DFT (r2SCAN) predicts that BiPd2O4 in I41/a has a mean Bader basin volume V_Bader of Bi of 15.8 Å3, a mean Bader basin volume V_Bader of Pd of 13.8 Å3 and a mean Bader basin volume V_Bader of O of 10.9 Å3.